Simulation summary

We ran r²SCAN+rVV10 on Y2TeSe2 (Immm, no. 71) and found that its bulk/shear modulus ratio is 1.81, its longitudinal acoustic velocity is 3.95 km/s, its shear sound velocity is 2.23 km/s, its average sound velocity is 2.48 km/s, its θ_D is 233 K and its minimum phonon thermal conductivity is 0.47 W/(m·K).
When TaY2C2 (C2/c, no. 15) is calculated with DFT-r2SCAN (remark: metallic, and in good metals electrons carry most of the heat), the bulk/shear modulus ratio is 1.38, the longitudinal acoustic velocity is 5.76 km/s, the shear sound velocity is 3.49 km/s, the average sound velocity is 3.86 km/s, the θ_D is 444 K and the minimum phonon thermal conductivity is 1.1 W/(m·K).
We ran r²SCAN+rVV10 on ordered W0.5Mo0.5Se2 (P-6m2, no. 187) and found that its bulk/shear modulus ratio is 1.48, its longitudinal acoustic velocity is 3.47 km/s, its shear sound velocity is 2.07 km/s, its average sound velocity is 2.29 km/s, its θ_D is 248 K and its minimum phonon thermal conductivity is 0.56 W/(m·K).
We ran DFT-r2SCAN on ordered Hf0.5Zr0.5In (P4/mmm, no. 123) (remark: metallic, and in good metals electrons carry most of the heat) and found that its bulk/shear modulus ratio is 1.79, its longitudinal acoustic velocity is 4.35 km/s, its shear sound velocity is 2.46 km/s, its average sound velocity is 2.74 km/s, its θ_D is 293 K and its minimum phonon thermal conductivity is 0.66 W/(m·K).